Simulation summary

1. amorphous Ta2O5, Se on O's site: HSE06 (remark: this method failed its lab check; a learned potential made the glass) CTL standard deviation across sites, (+2/+1), relative to E_VBM 0.66 eV, CTL standard deviation across sites, (+1/0), relative to E_VBM 0.41 eV, CTL standard deviation across sites, (0/-1), relative to E_VBM 0.18 eV, CTL standard deviation across sites, (+2/0), relative to E_VBM 0.46 eV
2. amorphous AlN, substitutional ytterbium on the aluminum site: HSE06 (remark: this method failed its lab check in oxides; a learned potential made the glass) CTL standard deviation across sites, (0/-1), relative to E_VBM 0.23 eV
3. amorphous TiO2, interstitial cobalt: HSE06 (remark: this method failed its lab check; a learned potential made the glass) CTL standard deviation across sites, (+3/+2), relative to E_VBM 0.10 eV, CTL standard deviation across sites, (+2/+1), relative to E_VBM 0.15 eV
4. amorphous GeO2, Ir on Ge's site: HSE06 (remark: this method failed its lab check; a learned potential made the glass) CTL standard deviation across sites, (+1/0), relative to E_VBM 0.35 eV, CTL standard deviation across sites, (0/-1), relative to E_VBM 0.39 eV, CTL standard deviation across sites, (-1/-2), relative to E_VBM 0.61 eV
5. amorphous Si4N2O5, substitutional fluorine on the oxygen site: HSE06 (remark: this method failed its lab check in oxides; a learned potential made the glass; HSE06 spreads holes too much in silica) CTL standard deviation across sites, (0/-1), relative to E_VBM 0.67 eV
6. amorphous Zr2Al2O7, interstitial H: HSE06 (remark: this method failed its lab check; a learned potential made the glass; the carrier often lies away from the defect) CTL standard deviation across sites, (+1/0), relative to E_VBM 0.35 eV, CTL standard deviation across sites, (0/-1), relative to E_VBM 0.47 eV
7. amorphous Al2HfO5, substitutional gallium on the aluminum site: HSE06 (remark: this method failed its lab check; a learned potential made the glass; the carrier often lies away from the defect) CTL standard deviation across sites, (+1/0), relative to E_VBM 0.29 eV
8. amorphous SnO2, interstitial magnesium: HSE06 (remark: this method failed its lab check; a learned potential made the glass; only 3 of 6 sites gave a value; often metastable; the carrier often lies away from the defect) CTL standard deviation across sites, (+2/+1), relative to E_VBM 0.28 eV, CTL standard deviation across sites, (+2/0), relative to E_VBM 0.15 eV
9. amorphous ZrO2, interstitial K: HSE06 (remark: this method failed its lab check; a learned potential made the glass; the carrier often lies away from the defect) CTL standard deviation across sites, (+1/0), relative to E_VBM 0.21 eV
10. amorphous HfSiO4, substitutional boron on the silicon site: HSE06 (remark: this method failed its lab check; a learned potential made the glass) CTL standard deviation across sites, (0/-1), relative to E_VBM 0.33 eV
11. amorphous Hf2Si2O5N2, Pb on Hf's site: HSE06 (remark: this method failed its lab check in oxides; a learned potential made the glass; the carrier often lies away from the defect) CTL standard deviation across sites, (+1/0), relative to E_VBM 0.30 eV, CTL standard deviation across sites, (+1/-1), relative to E_VBM 0.16 eV, CTL standard deviation across sites, (+1/-2), relative to E_VBM 0.17 eV
12. amorphous Ga2O3, interstitial copper: HSE06 (remark: this method failed its lab check; a learned potential made the glass; the carrier often lies away from the defect) CTL standard deviation across sites, (+3/+2), relative to E_VBM 0.49 eV
13. amorphous HfO2, substitutional carbon on the oxygen site: HSE06 (remark: this method failed its lab check; a learned potential made the glass) CTL standard deviation across sites, (+2/+1), relative to E_VBM 0.40 eV, CTL standard deviation across sites, (+1/0), relative to E_VBM 0.41 eV, CTL standard deviation across sites, (0/-1), relative to E_VBM 0.55 eV, CTL standard deviation across sites, (-1/-2), relative to E_VBM 0.36 eV, CTL standard deviation across sites, (+2/0), relative to E_VBM 0.29 eV, CTL standard deviation across sites, (0/-2), relative to E_VBM 0.31 eV
14. amorphous SiO2, interstitial Co: HSE06 (remark: this method failed its lab check; a learned potential made the glass; HSE06 spreads holes too much in silica) CTL standard deviation across sites, (+2/+1), relative to E_VBM 0.25 eV, CTL standard deviation across sites, (+1/0), relative to E_VBM 0.62 eV
15. amorphous Al2SiO5, substitutional carbon on the oxygen site: HSE06 (remark: this method failed its lab check; a learned potential made the glass; HSE06 spreads holes too much in silica) CTL standard deviation across sites, (+2/+1), relative to E_VBM 0.48 eV, CTL standard deviation across sites, (+1/0), relative to E_VBM 0.47 eV, CTL standard deviation across sites, (0/-1), relative to E_VBM 0.62 eV, CTL standard deviation across sites, (-1/-2), relative to E_VBM 0.64 eV, CTL standard deviation across sites, (+2/0), relative to E_VBM 0.21 eV, CTL standard deviation across sites, (+1/-1), relative to E_VBM 0.43 eV
16. amorphous InGaZnO4, interstitial Pt: HSE06 (remark: this method failed its lab check; a learned potential made the glass; often metastable) CTL standard deviation across sites, (+2/+1), relative to E_VBM 0.39 eV
17. amorphous In2O3, substitutional nickel on the indium site: HSE06 (remark: this method failed its lab check; a learned potential made the glass) CTL standard deviation across sites, (0/-1), relative to E_VBM 0.27 eV
18. amorphous ZrSiO4, substitutional antimony on the silicon site: HSE06 (remark: this method failed its lab check; a learned potential made the glass) CTL standard deviation across sites, (+1/0), relative to E_VBM 0.27 eV, CTL standard deviation across sites, (0/-1), relative to E_VBM 0.22 eV, CTL standard deviation across sites, (+1/-1), relative to E_VBM 0.23 eV
19. amorphous Y2O3, substitutional hafnium on the yttrium site: HSE06 (remark: this method failed its lab check; a learned potential made the glass; the carrier often lies away from the defect) CTL standard deviation across sites, (+1/0), relative to E_VBM 0.14 eV, CTL standard deviation across sites, (0/-1), relative to E_VBM 0.22 eV, CTL standard deviation across sites, (+1/-1), relative to E_VBM 0.15 eV